Simulation summary

Q: What does vdW-DF3-opt2 give for PdRe$_{2}$O$_{8}$ [Fddd, no. 70]?
A: The volume of the unit cell is 1397 Å³ and the number of formula units Z is 8.

Q: What does r²SCAN give for SrW$_{2}$O$_{7}$ [P-1, no. 2]?
A: The volume of the unit cell (20 atoms) is 305.4 Å³ and the volume per atom is 15.27 Å³.

Task: estimate the TPSS result for InAlTe2 [I4/mcm].
Answer: volume of the unit cell 483.8 Å³ and number of atoms in the cell 16

Q: What does r²SCAN give for SiNH [Pca2$_{1}$, no. 29]?
A: The volume of the unit cell is 142.0 Å³ and the number of formula units Z is 4.

Q: What does GGA-PBE give for Cs$_{2}$LiBi [Cmcm, no. 63]?
A: The volume of the unit cell (Z = 4) is 753.1 Å³.

Task: estimate the GGA-PBEsol result for Ir$_{4}$AgCu [Amm2, no. 38].
Answer: volume of the unit cell 169.0 Å³ and number of formula units Z 2

Task: estimate the AM05 result for Au$_{2}$Al$_{2}$C$_{3}$ [R3m, no. 160].
Answer: volume of the unit cell (hexagonal axes) 278.6 Å³ and number of formula units Z 3

Task: estimate the GGA-PBEsol result for MgAl$_{2}$Se$_{4}$ [I422, no. 97].
Answer: volume of the unit cell 319.7 Å³ and number of formula units Z 2

Q: What does r2SCAN+rVV10 give for NbNi$_{2}$Te$_{2}$ [Pnma, no. 62]?
A: The volume of the unit cell is 397.4 Å³ and the number of formula units Z is 4.

Task: estimate the r²SCAN result for In$_{3}$Te$_{2}$Se [C2/m, no. 12].
Answer: volume of the unit cell 846.5 Å³, number of atoms in the cell 24 and volume per atom 35.27 Å³

Task: estimate the GGA-PBE result for CrSI [P4$_{2}$/mmc, no. 131].
Answer: volume of the unit cell (12 atoms) 297.2 Å³

Q: What does GGA-PBEsol give for TaNbN [P3m1, no. 156]?
A: The volume of the unit cell is 39.95 Å³ and the number of atoms in the cell is 3.

Task: estimate the r²SCAN result for copper monosulfide (CuS) [C2/m, no. 12].
Answer: volume of the unit cell (8 atoms) 124.5 Å³ and volume per atom 15.57 Å³

Task: estimate the rigid-ion Morse (force field) result for tetragonal CaTiO3 [I4/mcm].
Answer: volume of the unit cell (20 atoms) 225.7 Å³

Task: estimate the r²SCAN result for KAcCu2H6 [C2/c].
Answer: volume of the unit cell 587.6 Å³ and number of formula units Z 4

Q: What does GGA-PBE give for zinc(II) oxide (ZnO)?
A: The volume of the unit cell (4 atoms) is 48.82 Å³.

Q: What does r²SCAN give for Ra$_{2}$Ba$_{3}$Ta$_{4}$O$_{15}$ [P-3m1, no. 164]?
A: The volume of the unit cell (Z = 1) is 352.8 Å³.

Task: estimate the TM result for In$_{2}$B$_{2}$Al$_{3}$As$_{7}$ [R3m, no. 160].
Answer: volume of the unit cell (hexagonal axes) 902.1 Å³, number of atoms in the cell 42 and volume per atom 21.48 Å³

Task: estimate the r2SCAN+rVV10 result for PoSe$_{2}$ [C2/m, no. 12].
Answer: volume of the unit cell 354.1 Å³ and number of formula units Z 4

Q: What does PET-OMat-S (machine-learned potential) give for LaNiRhSn$_{2}$ [P4/nmm, no. 129]?
A: The volume of the unit cell (Z = 2) is 212.1 Å³.

Task: estimate the PET-OMat-S (machine-learned potential) result for In4Al2N3P3 [Cm].
Answer: volume of the unit cell 452.5 Å³ and number of formula units Z 2

Task: estimate the PET-OMAD-S (machine-learned potential) result for calcite-type lutetium borate.
Answer: volume of the unit cell (hexagonal axes) 347.8 Å³, number of formula units Z 6 and volume per atom 11.59 Å³

Task: estimate the HSE06 result for SrSn$_{2}$Se$_{4}$ [Fdd2, no. 43] (remark: it relaxed far from the starting structure).
Answer: volume of the unit cell (Z = 32) 7049 Å³

Q: What does optB86b-vdW give for niobium dioxide chloride (NbO$_{2}$Cl) [Ama2, no. 40]?
A: The volume of the unit cell is 294.4 Å³, the number of atoms in the cell is 16 and the volume per atom is 18.40 Å³.

Q: What does r²SCAN give for Be2HgZn2Te5 [I-4m2]?
A: The volume of the unit cell (20 atoms) is 548.0 Å³.

Q: What does PET-OMat-S (machine-learned potential) give for GaIn$_{3}$As$_{2}$BiSb [Cm, no. 8]?
A: The volume of the unit cell is 515.5 Å³ and the number of atoms in the cell is 16.

Q: What does PET-OMat-S (machine-learned potential) give for CoPt3Al6 [P3m1]?
A: The volume of the unit cell (10 atoms) is 156.4 Å³.

Task: estimate the PBE+D3 result for ordered AlTe$_{0.25}$Se$_{0.25}$S$_{0.5}$ [P3m1, #156].
Answer: volume of the unit cell 199.5 Å³ and number of atoms in the cell 8

Q: What does HSE06 give for Cu4AlGa2BS8 [C2]?
A: The volume of the unit cell (Z = 2) is 564.0 Å³.

Q: What does HSE06+D3 give for ZrTiS$_{4}$Br$_{4}$ [C2, no. 5]?
A: The volume of the unit cell (20 atoms) is 519.9 Å³.

Task: estimate the r2SCAN+rVV10 result for Fr$_{2}$AgInBr$_{6}$ [Fm-3m, no. 225].
Answer: volume of the unit cell (40 atoms) 1333 Å³

Q: What does GGA-PBEsol give for YCuAlGa [Cmc2$_{1}$, no. 36]?
A: The volume of the unit cell (16 atoms) is 277.8 Å³ and the volume per atom is 17.36 Å³.